Calculated properties

BaEuSi<sub>4</sub> [P-3m1, No. 164], H<sub>i</sub><sup>0</sup> defect, 24-atom supercell, elemental reference states; GGA-PBE; defect formation energy 0.12 eV
Al<sub>2</sub>AsSb [R3m, No. 160], V<sub>As</sub><sup>0</sup> defect, 28-atom supercell, elemental reference states; DFT-LDA (remark: doubtful: it includes the strain energy of another functional's geometry); defect formation energy 4.04 eV
Sr<sub>2</sub>PtAgAs<sub>2</sub> [P-6m2, No. 187], V<sub>Pt</sub><sup>0</sup> defect, 24-atom supercell, elemental reference states; GGA-PBEsol; defect formation energy 0.93 eV
Zr2TaC2N [I4/mmm], neutral H interstitial, 30-atom cell, from the pure elements; GGA-PBEsol; defect formation energy 1.19 eV